Within PBEsol, cubic FeCo<sub>2</sub>Zn [Fm-3m, cubic] is found to have a lowest zone-center optical phonon frequency (negative if imaginary) of 219.8 cm⁻¹.
rhombohedral LaNiAgGa [R3m, rhombohedral] (on the lattice of LaNiCuGa) was studied in r²SCAN, where its lowest zone-center optical phonon frequency (negative if imaginary) equals 93.60 cm⁻¹.
orthorhombic Ga<sub>3</sub>P<sub>2</sub>As [C222, orthorhombic] was studied in PBEsol, where its lowest zone-center optical phonon frequency (negative if imaginary) equals 81.03 cm⁻¹, its isotropic average of the lattice thermal conductivity tensor at room temperature equals 35.41 W/m-K and its mean phonon thermal conductivity κ<sub>ph</sub> at room temperature, excluding phonon-isotope scattering equals 36.30 W/m-K.
Within PET-OMAD-S (machine-learned potential), orthorhombic Hg<sub>2</sub>Cd<sub>2</sub>SeTe<sub>3</sub> [Fmm2, orthorhombic] is found to have a lowest zone-center optical phonon frequency (negative if imaginary) of 19.03 cm⁻¹.
Within MACE-MPA-0 (machine-learned potential), orthorhombic Mn<sub>2</sub>Co<sub>3</sub>Al [Cmmm, orthorhombic] (+2.25% biaxial strain in the (100) plane, other dimensions held) is found to have a lowest zone-center optical phonon frequency (negative if imaginary) of 128.9 cm⁻¹.
Within r²SCAN, hexagonal TiPtAl [P6<sub>3</sub>/mmc, hexagonal] is found to have a lowest zone-center optical phonon frequency (negative if imaginary) of 87.88 cm⁻¹.
Within HSE06, cubic TiCu<sub>2</sub>Al [Fm-3m, cubic] (-3% uniaxial strain along [110]) is found to have a lowest zone-center optical phonon frequency (negative if imaginary) of 144.0 cm⁻¹.
ZnSnSSe [Cm] was studied in PBEsol, where its lowest zone-center optical phonon frequency (negative if imaginary) equals 40.18 cm⁻¹, its mean electronic dielectric constant ε<sub>∞</sub> equals 8.578 and its long-wavelength refractive index n<sub>∞</sub> averaged over polarisation directions equals 2.929.